Calculations on rock-salt CsF (space group Fm$\bar{3}$m) with PBE+D3(BJ) yield a unit cell volume of 221.2 Å³ and a number of formula units Z of 4.
Calculations on CmBO3 (space group R-3c) with r2SCAN+rVV10 yield a unit cell volume (hexagonal axes, 30 atoms) of 387.9 Å³ and a volume per atom of 12.93 Å³.
Calculations on Mn2Ni3Ge (space group P63/mmc) with PET-OMat-S (machine-learned potential) yield a unit cell volume of 150.7 Å³ and a number of atoms in the cell of 12.
With r2SCAN meta-GGA, we obtain for Ni2ZrSn (space group Fm-3m) a unit cell volume (Z = 4) of 246.4 Å³.
With r2SCAN meta-GGA, we obtain for Hf6CuGa2 (space group P-62m) a unit cell volume (Z = 1) of 173.5 Å³.
With r2SCAN meta-GGA, we obtain for In$_{3}$AlN$_{3}$Sb (space group P3m1) a unit cell volume (8 atoms) of 146.1 Å³ and a volume per atom of 18.27 Å³.
With r2SCAN meta-GGA, we obtain for rock-salt GaN (space group Fm-3m) a unit cell volume (8 atoms) of 74.96 Å³.
With SevenNet-0 (machine-learned potential), we obtain for beryllium gold fluoride (BeAu$_{2}$F$_{4}$) (space group I$\bar{4}$2m) a unit cell volume (14 atoms) of 205.2 Å³.
Calculations on sodium lead zinc sulfide (Na$_{2}$PbZn$_{2}$S$_{4}$) (space group C2/m) with r2SCAN meta-GGA yield a unit cell volume (Z = 2) of 420.4 Å³.
Calculations on Cu$_{2}$ZnFe$_{2}$Al$_{2}$Te$_{8}$ (space group Cmm2) with r2SCAN+rVV10 yield a unit cell volume (30 atoms) of 839.7 Å³.
Calculations on gold aluminum selenide (AuAlSe$_{2}$) (space group I$\bar{4}$2d) with GGA-PBEsol yield a unit cell volume (16 atoms) of 381.6 Å³.
With r2SCAN+rVV10, we obtain for AlSi$_{2}$Bi (space group R3m) a unit cell volume (hexagonal axes, Z = 3) of 312.1 Å³ and a volume per atom of 26.01 Å³.
With OFR2, we obtain for the W-Ir-Pt compound W$_{2}$IrPt (space group Pmmm) a unit cell volume (4 atoms) of 59.86 Å³.
Calculations on Mg$_{6}$Sb$_{2}$PAs (space group C2/m) with GGA-PBEsol yield a unit cell volume of 503.3 Å³ and a number of formula units Z of 2.
With r2SCAN+rVV10, we obtain for barium bismuth chloride (BaBiCl) (space group I4/mmm) a unit cell volume (12 atoms) of 394.8 Å³ and a volume per atom of 32.90 Å³.
Calculations on scandium carbide (Sc$_{2}$C) (space group Fd$\bar{3}$m) with r2SCAN meta-GGA yield a unit cell volume (48 atoms) of 852.2 Å³ and a volume per atom of 17.75 Å³.
With SevenNet-0 (machine-learned potential), we obtain for barium manganese fluoride (BaMnF$_{4}$) (space group Cmc2$_{1}$) (remark: not the ground state) a unit cell volume (24 atoms) of 404.2 Å³.
With r2SCAN+rVV10, we obtain for Cs$_{8}$Au$_{4}$HBr$_{3}$ (space group R$\bar{3}$m) a unit cell volume (hexagonal axes) of 2158 Å³, a number of formula units Z of 3 and a volume per atom of 44.95 Å³.
With r2SCAN+rVV10, we obtain for potassium thallium strontium chloride (KTlSr$_{2}$Cl$_{6}$) (space group R3) a unit cell volume (hexagonal axes) of 979.8 Å³ and a number of formula units Z of 3.
Calculations on cadmium zinc oxide (Cd$_{3}$Zn$_{2}$O$_{5}$) (space group R$\bar{3}$m) with r2SCAN meta-GGA yield a unit cell volume (hexagonal axes) of 349.4 Å³ and a number of formula units Z of 3.
With r2SCAN+rVV10, we obtain for Ga$_{4}$PAs$_{2}$Sb (space group Amm2) a unit cell volume (16 atoms) of 373.2 Å³.
With GGA-PBE, we obtain for Cd2STe (space group R3m) a unit cell volume (hexagonal axes) of 374.3 Å³ and a number of atoms in the cell of 12.
With MACE-MPA-0 (machine-learned potential), we obtain for Ca$_{3}$NSb (space group Pm$\bar{3}$m) a unit cell volume (5 atoms) of 115.4 Å³ and a volume per atom of 23.07 Å³.
Calculations on lanthanum silver nickel arsenide (La$_{2}$AgNi$_{3}$As$_{4}$) (space group P$\bar{4}$m2) with r2SCAN meta-GGA yield a unit cell volume (Z = 1) of 180.7 Å³ and a volume per atom of 18.07 Å³.
With r2SCAN meta-GGA, we obtain for tantalum niobium boride (TaNbB$_{4}$) (space group Immm) a unit cell volume of 110.0 Å³, a number of atoms in the cell of 12 and a volume per atom of 9.170 Å³.
With r2SCAN meta-GGA, we obtain for Ti$_{4}$GeN$_{3}$ (space group P6$_{3}$/mmc) a unit cell volume of 177.6 Å³ and a number of formula units Z of 2.
With GGA-PBEsol, we obtain for barium hafnium zirconium oxide (Ba$_{2}$HfZrO$_{6}$) (space group P4/mmm) a unit cell volume of 144.4 Å³ and a number of formula units Z of 1.
With DFT-LDA, we obtain for orthorhombic CuTe a unit cell volume (Z = 2) of 84.52 Å³.
With r2SCAN meta-GGA, we obtain for chromium silicide (Cr$_{11}$Si$_{5}$) (space group Pm$\bar{3}$m) (remark: doubtful) a unit cell volume (Z = 1) of 191.2 Å³ and a volume per atom of 11.95 Å³.
Calculations on barium hafnium fluoride (BaHfF$_{6}$) (space group R$\bar{3}$m) with r2SCAN meta-GGA yield a unit cell volume (hexagonal axes) of 370.2 Å³ and a number of atoms in the cell of 24.
Calculations on YMn7O12 (yttrium manganese oxide) (space group Im-3) with PBE+U yield a unit cell volume (Z = 2) of 427.2 Å³.
Calculations on LiMn2O4 (space group C2/m) with r2SCAN+U yield a unit cell volume of 263.2 Å³ and a number of formula units Z of 4.